When ZnMnGe2O6 [C2/c, #15] is calculated with r2SCAN+U, the log moment slope with log volume is 0.02 and the hydrostatic bulk modulus is 70.7 GPa.

We ran r2SCAN on La4RhAl [F-43m, #216] and found that its log moment slope with log volume is -0.19.

We ran r2SCAN on SrMnIrGe2 [I-4m2, #119] and found that its log moment slope with log volume is 0.57 and its hydrostatic bulk modulus is 79.8 GPa.

We ran r2SCAN+rVV10 on manganese ditelluride (MnTe2) [P-3m1, #164] and found that its log moment slope with log volume is 0.51 and its hydrostatic bulk modulus is 33.9 GPa. In the lab, MnTe2 (pyrite, Pa-3) shows a bulk modulus of 32.4 GPa.

We ran r2SCAN on Y8Ni2S [C2/m, #12] and found that its log moment slope with log volume is 0.23 and its hydrostatic bulk modulus is 51.1 GPa.

We ran r2SCAN+U on NiSb3(PO4)6 [R3, #146] and found that its log moment slope with log volume is 0.02 and its hydrostatic bulk modulus is 72.5 GPa.

We ran r2SCAN on TiTa2Mn3 [P4/mmm, #123] and found that its log moment slope with log volume is 6.30 and its hydrostatic bulk modulus is 223 GPa.

When Y2Sc3Rh2 [C2/m, #12] is calculated with r2SCAN, the log moment slope with log volume is 1.67 and the hydrostatic bulk modulus is 68.8 GPa.

We ran r2SCAN on MgRuO4 [Pnc2] and found that its log moment slope with log volume is 0.76 and its hydrostatic bulk modulus is 156 GPa.

We ran r2SCAN on La3Y12Sc [P4/mmm, #123] and found that its log moment slope with log volume is 0.68 and its hydrostatic bulk modulus is 37.0 GPa.

We ran r2SCAN on Sr2MgRuO6 [R-3, #148] and found that its log moment slope with log volume is 0.07 and its hydrostatic bulk modulus is 143 GPa.

When SrRhO2 [Cmcm, #63] is calculated with r2SCAN, the log moment slope with log volume is 0.18 and the hydrostatic bulk modulus is 90.1 GPa.

We ran r2SCAN on SmMn4Al8 [I4/mmm, #139] (remark: 4f moments left out) and found that its log moment slope with log volume is 1.37 and its hydrostatic bulk modulus is 94.0 GPa.

When TiPdZn6 [Amm2, #38] is calculated with r2SCAN, the log moment slope with log volume is 3.83 and the hydrostatic bulk modulus is 112 GPa.

We ran r2SCAN on ScCo2C [P6222] and found that its log moment slope with log volume is 3.73 and its hydrostatic bulk modulus is 187 GPa.

When YZr3Co8 [R3m] is calculated with r2SCAN, the log moment slope with log volume is 1.71 and the hydrostatic bulk modulus is 150 GPa.

When TiV4W3 [P4/mmm] is calculated with r2SCAN, the log moment slope with log volume is 7.05 and the hydrostatic bulk modulus is 212 GPa.

When Sr4InGa [P-1] is calculated with r2SCAN, the log moment slope with log volume is 0.63 and the hydrostatic bulk modulus is 18.7 GPa.

When VNi9Al2 [P4/mmm, #123] is calculated with r2SCAN, the log moment slope with log volume is 1.82 and the hydrostatic bulk modulus is 215 GPa.

We ran r2SCAN+rVV10 on Ni2TiTe3 [P21/m, #11] and found that its log moment slope with log volume is 4.57 and its hydrostatic bulk modulus is 30.9 GPa.

We ran r2SCAN on Zr2CoPt3Si4 [P-4m2] and found that its log moment slope with log volume is 5.16 and its hydrostatic bulk modulus is 182 GPa.

We ran r2SCAN on MoCrAl [I4mm, #107] and found that its log moment slope with log volume is 2.87 and its hydrostatic bulk modulus is 158 GPa.

When ScCrMn [I212121, #24] is calculated with r2SCAN, the log moment slope with log volume is 0.92 and the hydrostatic bulk modulus is 60.1 GPa.

We ran r2SCAN on TbCoSi [P4/nmm] (remark: 4f moments left out) and found that its log moment slope with log volume is 2.06 and its hydrostatic bulk modulus is 93.6 GPa.

When Ba2Mg4Zn3Al [P-4m2, #115] is calculated with r2SCAN, the log moment slope with log volume is -0.80 and the hydrostatic bulk modulus is 33.5 GPa.

When NbCoAs [Pnma] is calculated with r2SCAN, the log moment slope with log volume is 2.09 and the hydrostatic bulk modulus is 212 GPa.

When LaMnSe3 [Pnma, #62] is calculated with r2SCAN, the log moment slope with log volume is 0.43 and the hydrostatic bulk modulus is 69.9 GPa.

When MnAl2 [C2/c, #15] is calculated with r2SCAN, the log moment slope with log volume is 1.48 and the hydrostatic bulk modulus is 95.2 GPa.

We ran r2SCAN on Cu4MnSe4 [I-42m, #121] and found that its log moment slope with log volume is 0.67 and its hydrostatic bulk modulus is 67.8 GPa.

When CsK2TcO4 [I-42m, #121] is calculated with r2SCAN, the log moment slope with log volume is 0.03 and the hydrostatic bulk modulus is 31.4 GPa.

When BaSrCaFeO6 [F-43m, #216] is calculated with r2SCAN+U, the log moment slope with log volume is 0.24 and the hydrostatic bulk modulus is 121 GPa.

We ran r2SCAN+rVV10 on MnTi5S10 [P-3m1, #164] and found that its log moment slope with log volume is 0.59 and its hydrostatic bulk modulus is 37.9 GPa.